Calculations on IrTl₂AsO₈ (Cmmm) with DFT (PBEsol) yield a cell volume V (Z = 2) of 298.4 Å³.

Calculations on CuScTi₁₀O₂₂ (C2/m) with r2SCAN+U yield a cell volume V (Z = 4) of 1560 Å³.

Calculations on Sr₂TiFeO₆ (Fm-3m) with r2SCAN meta-GGA (remark: doubtful: the run may have ended in a false, metastable or unconverged electronic or spin state) yield a cell volume V (40 atoms) of 454.2 Å³ and a volume per atom of 11.36 Å³.

Calculations on Cu2TlAlOSe3 (P1) with DFT-LDA yield a cell volume V (8 atoms) of 156.6 Å³.

Calculations on YPSe₃S (P-1) with r2SCAN+rVV10 yield a cell volume V of 313.7 Å³ and a number of atoms in the cell of 12.

Calculations on MgHgO₂ (Pmmn) with DFT (PBEsol) yield a cell volume V of 98.52 Å³ and a number of formula units Z of 2.

With MACE-MPA-0 (machine-learned potential), we obtain for LaCoSi (P4/nmm) a cell volume V (Z = 2) of 119.1 Å³.

With MACE-MPA-0 (machine-learned potential), we obtain for PZO (Amm2) a cell volume V of 152.6 Å³ and a number of formula units Z of 2.

With DFT (PBEsol), we obtain for Ti₃Nb₂Zn (Cmmm) a cell volume V (Z = 2) of 194.1 Å³.

With DFT (PBEsol), we obtain for Sn₂SiGeO₈ (Immm) a cell volume V of 248.3 Å³ and a number of formula units Z of 2.

With r2SCAN meta-GGA, we obtain for BaPt₆B₄ (P-3m1) a cell volume V of 176.2 Å³ and a number of atoms in the cell of 11.

With DFT-LDA, we obtain for SrIrGe₂ (R-3m) a cell volume V (hexagonal axes, Z = 3) of 243.0 Å³.

Calculations on cesium thallium trichloride (Fm-3m) with MACE-MPA-0 (machine-learned potential) yield a cell volume V of 1459 Å³ and a number of formula units Z of 8.

Calculations on V6GeSb (Pm-3) with r2SCAN meta-GGA yield a cell volume V of 112.4 Å³ and a number of formula units Z of 1.

Calculations on Ra₃SrO₄ (Cmmm) with DFT (PBEsol) yield a cell volume V of 340.9 Å³ and a number of formula units Z of 2.

With r2SCAN+rVV10, we obtain for Cs2InAsBr6 (Fm-3m) a cell volume V of 1399 Å³ and a number of atoms in the cell of 40.

Calculations on In3Al2P3As2 (R3m) with r2SCAN meta-GGA yield a cell volume V (hexagonal axes, 30 atoms) of 737.6 Å³.

With PET-MAD-S 1.6 (machine-learned potential), we obtain for Cd2SSe (P-4m2) a cell volume V of 216.3 Å³ and a number of formula units Z of 2.

With r2SCAN+rVV10, we obtain for MgSO₄·5H₂O (P-1) a cell volume V (Z = 2) of 349.9 Å³ and a volume per atom of 8.330 Å³.

With r2SCAN meta-GGA, we obtain for PbMg₂O₄ (Fd-3m) a cell volume V (56 atoms) of 667.0 Å³.

With BEEF-vdW, we obtain for Sn2PbTe3 (C2/c) a cell volume V of 838.1 Å³ and a number of atoms in the cell of 24.

With DFT (PBEsol), we obtain for BaSrAg₂Au₂Sn₂Se₈ (P2) a cell volume V of 432.5 Å³, a number of formula units Z of 1 and a volume per atom of 27.03 Å³.

With MACE-MPA-0 (machine-learned potential), we obtain for MgZnCu₂N (P4/mmm) (remark: doubtful: it relaxed to a cell whose proportions differ from the given one's by over 8%) a cell volume V of 66.89 Å³ and a number of formula units Z of 1.

With r2SCAN meta-GGA, we obtain for La8RuAl2 (C2/m) a cell volume V of 668.6 Å³ and a number of formula units Z of 2.